Calculated properties

According to r2SCAN meta-GGA, In₂Cd₃ZnP₂N₈ [P1] has an effective mass of electrons of 0.21 m0.
At the r²SCAN+rVV10 level, Na2SmBiSe4 [P2/m] shows an effective mass of electrons of 0.31 m0.
At the r²SCAN+rVV10 level, CdCON₂H₄Cl₂ [P1̄] shows an effective mass of electrons of 0.60 m0.
At the r2SCAN meta-GGA level, ScY₃C₂Se₂ [P3m1] shows an effective mass of electrons of 0.31 m0.
According to vdW-DF3-opt1, TiSn2S4Se2 [P-3m1] (remark: doubtful: the gap is so narrow that the bands may be inverted) has an effective mass of electrons of 0.75 m0.
According to r²SCAN+rVV10, BiRbPo₂ [R3̄m] has an effective mass of electrons of 0.10 m0.
According to r²SCAN+rVV10, Fr2KGaCl6 [Fm-3m] has an effective mass of electrons of 0.59 m0.
At the DFT-LDA level, SrS [Pm-3m] shows an effective mass of electrons of 0.35 m0.
At the r2SCAN meta-GGA level, CuKCs₄O₂S [P4/mmm] shows an effective mass of electrons of 0.58 m0.
According to r²SCAN+rVV10, Al₂Te₂IBr [Cm] has an effective mass of electrons of 0.38 m0.
According to rVV10, C₄H₅N₃Te [P1̄] (remark: doubtful) has an effective mass of electrons of 1.51 m0.
At the r2SCAN meta-GGA level, wadeite-type TiK₂Si₃O₉ shows an effective mass of electrons of 5.50 m0.